Within r2SCAN+U, orthorhombic CoCu2O7Sr2Y (space group Fmmm, no. 69) is found to have an average QTAIM atomic volume of Sr of 16.3 Å3, an average QTAIM atomic volume of Y of 11.8 Å3, an average QTAIM atomic volume of Cu of 9.6 Å3, an average QTAIM atomic volume of Co of 10.8 Å3 and an average QTAIM atomic volume of O of 13.4 Å3.
trigonal LaSbZn (space group P3m1, no. 156) was studied in r2SCAN+rVV10, where its principal component of the electric field gradient at the lanthanum site equals 5.17 ×10²¹ V/m², its quadrupole asymmetry parameter for lanthanum equals 0.00, its abs(C_Q) for La equals 25.8 MHz, its position of the highest-frequency peak in the lanthanum NQR spectrum equals 5.52 MHz, its principal component of the electric field gradient at the zinc site equals -1.54 ×10²¹ V/m² and its quadrupole asymmetry parameter for zinc equals 0.00.
The (20-1) surface of CsK4Bi4 (space group C2/m) was studied in r2SCAN+rVV10, where its work function equals 2.4 eV.
Within r²SCAN, tetragonal Ag2CdGeS4 (space group I-42m, no. 121) is found to have a per-axis rms displacement of Ag atoms from equilibrium at 298 K of 0.195 angstrom, a per-axis rms displacement of Cd atoms from equilibrium at 298 K of 0.142 angstrom, a per-axis rms displacement of Ge atoms from equilibrium at 298 K of 0.103 angstrom and a per-axis rms displacement of S atoms from equilibrium at 298 K of 0.130 angstrom.
Within r²SCAN, La2RuGe (space group P21/m) is found to have an interband contribution to ε_2 at 3 eV of 16 and an interband contribution to ε_2 at 5 eV of 7.2.
Holes in InAl3Sb4 (space group P-43m) was studied in PBEsol on HSE06 bands + spin-orbit coupling, where its carrier drift mobility (300 K) equals 420 cm² V⁻¹ s⁻¹, its density-of-states-weighted mobility at 300 K equals 210 cm² V⁻¹ s⁻¹, its diffusion constant at 300 K equals 11 cm²/s, its momentum relaxation time at 300 K equals 96 fs, its acoustic-mode share of the electrical resistance to the nearest 5 per cent equals 25 and its conductivity effective mass m*_c at T = 300 K equals 0.40 m₀.
cubic Cd3O4Zn (space group P-43m, no. 215) was studied in r2SCAN + spin-orbit coupling (remark: The undoped crystal's own electrons and holes change the coefficient by 10 μV/K or more up to 10¹⁹ per cm³ at 300 K, up to 10²⁰ at 600 K and up to 10²⁰ at 900 K, and the second set's often at heavier doping and lower temperature too. Those values, of which some even have their sign reversed, hang on the gap, and on giving electrons and holes the same relaxation time. r2SCAN usually makes a gap too narrow. HSE06 gives these bands a gap of 1.21 eV), where its intrinsic σ/τ at 300 K equals 0.078 ×10¹⁸ per Ω m s, its intrinsic σ/τ at 600 K equals 0.89 ×10¹⁸ per Ω m s and its intrinsic σ/τ at 900 K equals 2.4 ×10¹⁸ per Ω m s.
Holes in Rb2ZnH4 (space group Pnma) was studied in r2SCAN + spin-orbit coupling, where its absolute Seebeck coefficient S(T = 600 K) at doping level N = 1e+18 cm⁻³ equals 745 μV K⁻¹, its absolute Seebeck coefficient S(T = 600 K) at doping level N = 1e+19 cm⁻³ equals 546 μV K⁻¹, its absolute Seebeck coefficient S(T = 600 K) at doping level N = 1e+20 cm⁻³ equals 348 μV K⁻¹ and its absolute Seebeck coefficient S(T = 600 K) at doping level N = 1e+21 cm⁻³ equals 154 μV K⁻¹.
tetragonal NiSiTh (space group I41md, no. 109) was studied in PBEsol + spin-orbit coupling, where its transition temperature T_c calculated with μ* set to 0.10 equals 3.7 K and its transition temperature T_c calculated with μ* set to 0.16 equals 1.7 K.
Within HSE, Fe2P-type BaCl2 is found to have a calculated minimum vertical gap between the valence and conduction bands of 5.84 eV and a bandgap calculated with spin–orbit coupling (SOC) of 5.78 eV.
cubic Pd2Si (space group Fm-3m, no. 225) was studied in PET-OMat-S (machine-learned potential), where its polycrystalline longitudinal elastic wave velocity v_l equals 4.894 km/s, its isotropic aggregate V_S equals 2.037 km/s and its Debye temperature derived from elastic moduli equals 274.3 K. Measurements on Pd2Si (P-62m) find a Debye temperature of 337 K (calorimetric, low-temperature specific heat).
Within GGA-PBEsol, hexagonal Ir6WZr (space group P-6m2, no. 187) is found to have a minimum optical phonon frequency ω_min at the Γ point (imaginary modes negative) of 107.8 cm^-1, a phonon-limited in-plane resistivity ρ_ab at 300 K of 11.34 μΩ-cm, a phonon resistivity ρ_ph parallel to c at T = 300 K of 9.382 μΩ-cm, an electron-phonon coupling strength λ of 0.244 and an electronic mean free path ℓ at 300 K of 14.21 nm.